Calculations on Al2AmS4 (Cccm) with DFT (r2SCAN) yield a hull distance of 0.0 meV atom⁻¹, a cohesive energy of 4.61 eV/atom, a density of 4.42 g cm⁻³ and a heat of formation with spin-orbit effects included of -1.543 eV/atom.
With r2SCAN+rVV10, we obtain for the tetragonal PbTiO₃(100)/tetragonal ZrO₂(001) interface a work of separation of 1.60 J/m², a shortest distance across the interface of 1.92 Å and a dipole-induced potential shift at the interface of -0.76 eV.
Calculations on Im-3m Fe(110) on I4/mmm Sm2O2Te(103) with r2SCAN+rVV10 (remark: this method failed a lab check: work of separation) yield a work of separation of 1.74 J/m².
Calculations on cubic Co₂HfSc (Fm3̄m) with DFT (r2SCAN) yield a bare Drude plasma energy of 5.01 eV, a lowest volume plasmon energy E_p of 13.94 eV, a solar-weighted absorptance of an optically thick sample of 51 %, a daylight transmittance of a 10 nm film of 27 % and a mean imaginary part of the interband dielectric function from 800 to 2500 nm of 6.5.
With r2SCAN with HSE06 band edges, we obtain for substitutional magnesium on the gallium site in tetragonal Ga₂SiSe (I4̄2d) (at the allowed chemical potentials that minimize its formation energy) a formation energy in the 0 charge state with the Fermi level at the valence band maximum of 2.19 eV and a formation energy in the -1 charge state with the Fermi level at the valence band maximum of 2.55 eV.
Calculations on Cu2GaBS4 (I-4) with DFT (r2SCAN) yield a ΔH_f of -0.57 eV/atom.
Calculations on monoclinic Y₂Sc₄C₃Bi₃ (C2/c) with DFT (r2SCAN) yield an average QTAIM charge of Y of 1.71 e, an average QTAIM charge of Sc of 1.63 e, an average QTAIM charge of C of -2.31 e and an average QTAIM charge of Bi of -1.00 e.
Calculations on the cadmium self-interstitial in monoclinic CdHgO₂ (C2/m) with r2SCAN with HSE06 band edges (remark: further charges may be stable; The perfect crystal gains by a distortion that a defect or a carrier set off in the larger supercell, so it is probably unstable at 0 K, and these numbers are for the undistorted form) yield a 0–0 transition energy for hole capture starting from charge state +1 of 0.98 eV, a Franck-Condon shift d_FC for capture of a hole by a center of charge +1 of 0.29 eV, an average phonon energy for hole capture in charge state +1 of 34 meV, a crossing-point barrier for nonradiative multiphonon hole capture by the center in charge state +1 of 0.40 eV, an emission peak energy for radiative hole capture in charge state +1 of 0.68 eV and an emission linewidth at 300 K for hole capture by the +1 charge state of 0.31 eV.
With r2SCAN+rVV10, we obtain for perovskite NiKF₃ (Pm3̄m) a m_spin(Ni) of 1.68 Bohr magnetons. Experimentally, it has an ordered moment of 1.9 μB (perovskite, for Ni, neutron diffraction).
Calculations on tetragonal AuNi₂Y₂ (P4/mbm) with DFT (r2SCAN) yield a calculated E_g^SOC of 0.00 eV.
With hybrid DFT (HSE06), we obtain for tetragonal HgBe₂CdTe₄ (I4̄2m) a ΔH_f of -0.40 eV/atom.
Calculations on electrons in WTe2 (R3m) with HSE06 + SOC yield a highest power factor normalised by the relaxation time at 300 K of 20 ×10¹⁰ W/(m K² s), a highest power factor normalised by the relaxation time at 600 K of 52 ×10¹⁰ W/(m K² s) and a highest power factor normalised by the relaxation time at 900 K of 84 ×10¹⁰ W/(m K² s).
Calculations on rhombohedral HfHo₃Rb₃S₈ (R3̄m) with r2SCAN+rVV10 shifted to the HSE06 gap (remark: 4f levels left out) yield an energy at which direct absorption first reaches 1 per micrometre of 3.34 eV, a calculated onset energy in excess of the band gap E_g of 0.50 eV, an energy at which direct absorption first reaches 10 per micrometre of 3.78 eV, a direct-transition absorption coefficient α(589 nm) of 0.00 per μm and an ideal PCE at 0.5 μm absorber thickness (direct transitions only) of 2.2 %.
Calculations on tetragonal SrKF₄ (I4₁/amd) with DFT (r2SCAN) yield a volume per atom of 17.2 Å^3/atom.
Calculations on tetragonal AuPd₃Sr₂As₄ (P4̄m2) with DFT (r2SCAN) yield an abs. cross section per particle volume (small sphere in water, 400–700 nm) of 30 μm²/μm³ and an abs. cross section per particle volume (small sphere in water, 700–1350 nm) of 5.6 μm²/μm³.
With DFT (r2SCAN), we obtain for rhombohedral NiFeZr₂Sb₂ (R3m) (remark: signs depend on the cell's orientation) an e15 coefficient of 0.18 C/m², an e22 coefficient of 0.47 C/m², an e31 coefficient of 0.26 C/m² and an e33 coefficient of -0.08 C/m².
With DFT (r2SCAN), we obtain for trigonal SnLaBa₂Te₂ (P3̄m1) a net magnetic moment μ of 0.00 μ_B/atom.
With DFT (r2SCAN), we obtain for tetragonal FeW₂Ta₃ (P4/mmm) a calculated E_g^SOC of 0.00 eV.
With MACE-MPA-0 (machine-learned potential), we obtain for Sc6HfZr (Pmm2) a ΔH_f of 0.00 eV/atom.
With r2SCAN+D3(BJ), we obtain for a 2D slab of triclinic C₃NH₅Br (P1̄) (2-layer) (remark: doubtful) an electron band mass of 2.79 mₑ.
Calculations on monoclinic Y₂O₆S (C2/c) (calculated at 300 K) with DFT (r2SCAN) yield a lattice thermal conductivity along the a axis within a single 100 nm grain of 2.5 W/m-K, a phonon thermal conductivity in the b direction inside one 100 nm grain of 4.5 W/m-K and a lattice thermal conductivity along the c axis within a single 100 nm grain of 4.0 W/m-K.
With r2SCAN+rVV10, we obtain for the Hf₃Ge(110)/rhombohedral LaAlO₃(101̄4) interface (remark: this method failed a lab check: work of separation) a work of separation of 2.55 J/m².
Calculations on monoclinic VO₅As (P2₁/c) with DFT (r2SCAN) yield a hull distance of 7 meV atom⁻¹, a cohesive energy of 4.96 eV/atom and a density of 4.01 g cm⁻³.
Calculations on rhombohedral Zn₄TeSe₃ (R3m) with DFT (r2SCAN) yield a refractive index n_⊥ for polarisation normal to c of 2.616 and a n_c of 2.610.